[GGA-PBEsol] orthorhombic HfSiW (Ima2, no. 46): unit-cell volume (Z = 4) = 192.0 Å³